Calculated properties

Pd3Zn [P63/mmc] / r²SCAN / unit cell volume 116.5 Å³ / number of formula units Z 2 / volume per atom 14.56 Å³